DFT results

HSE06+D3 run on trigonal PSeCl [P3m1, No. 156], in the unit cell of AsSeCl finished: lowest ω_opt(Γ) (< 0 if imaginary) = -82.41 cm^-1
r2SCAN+rVV10 with HSE06 band edges run on tetragonal Ag2HgSnS4 [I-42m, No. 121], sulfur vacancy, defect formation energy minimized over growth conditions (remark: further charges may be stable) finished: defect formation enthalpy with the Fermi energy at midgap = 1.27 eV
r2SCAN+U+rVV10 run on FeSbO2Br [P21] finished: m* of holes at 19° from the normal to (100) = 1.4 m_e, m* of holes at 19° from the c-axis = 3.5 m_e, b-axis hole effective mass = 6.1 m_e
r²SCAN run on rhombohedral NaCd2Zn2P3 [R-3m, No. 166], T = 300 K finished: ω at 50% κph accumulation (100 nm grains) = 69 cm^-1, ω at 90% κph accumulation (100 nm grains) = 132 cm^-1
r2SCAN+rVV10 run on HfNi2As2 [P-3m1] finished: average volume per atom = 15.7 Å³ per atom
MVS run on Sr2VGeO6 [Fm-3m] finished: DOS within ~0.2 eV of EF = 0.449 states/eV per atom, spin polarization near EF = 100 %, maximum local spin moment = 1.033 μB
r²SCAN run on (011) orthorhombic Sc3RuRh2Ge3 surface [Amm2, No. 38], terminated by a half-occupied layer of Ge over Sc, Sc, Ge and Ru finished: workfunction = 3.98 eV
r2SCAN+rVV10 run on monoclinic KAcCdSe3 [P21/m, No. 11] finished: mean energy of the filled actinium 5f states measured from the valence band edge = -1.59 eV, per-atom electron population of the occupied Se(4p) states = 4.9, mean energy of the filled selenium 4p states measured from the valence band edge = -1.16 eV
r²SCAN run on trigonal Cs3Be2PaO6 [P-3m1, No. 164] finished: E_above_hull = 14 meV per atom, crystal binding energy relative to isolated atoms = 5.44 eV atom⁻¹, ρ_calc = 5.53 g cm⁻³, ΔEf with SOC = -2.698 eV atom⁻¹
r²SCAN run on tetragonal TbAg2Si2 [I4/mmm, No. 139] finished: plasma frequency ωp = 4.48 eV, Fermi velocity vF (rms) = 8.66 ×10⁵ m/s, interconnect figure of merit ρλ = 21.6 ×10⁻¹⁶ Ω m², smallest principal plasma frequency = 4.22 eV, maximum plasma energy ħω_p = 4.61 eV, ρλ product along the best axis = 21.4 ×10⁻¹⁶ Ω m²
r2SCAN+rVV10 run on β-InSe [P63/mmc, No. 194] finished: bulk modulus = 28 GPa; vs experimental value: InSe (γ, R3m): bulk modulus = 24 GPa (single crystal, single-crystal XRD)
r2SCAN+rVV10 run on orthorhombic KYHgSe3 [Cmcm, No. 63] finished: E_above_hull = 41 meV per atom, crystal binding energy relative to isolated atoms = 3.77 eV atom⁻¹, ρ_calc = 5.59 g cm⁻³, ΔEf with SOC = -1.425 eV atom⁻¹
r2SCAN+U+rVV10 run on trigonal CeMnInCl6 [P-31c, No. 163] finished: saturation magnetization = 0.26 T
r²SCAN run on cubic Mg3NF3 [Pm-3m, No. 221] finished: B/G = 1.29, longitudinal acoustic velocity = 8.69 km/s, transverse speed of sound = 5.36 km/s, average elastic wave velocity vm = 5.92 km/s, Debye characteristic temperature = 801 K, minimum lattice thermal conductivity κ_min = 2.2 W/mK
r2SCAN+U with the gap of HSE06, with independent particles run on orthorhombic Mg2VO3 [Immm, No. 71] finished: extinction coefficient k of the film at 193 nm = 0.05, thin-film refractive index (n) at λ = 193 nm = 2.03
r²SCAN run on orthorhombic Ca3Pd3TlPb2 [Amm2, No. 38] finished: imaginary dielectric function ε2 (interband only) at 3 eV = 7.5, imaginary dielectric function ε2 (interband only) at 5 eV = 5.0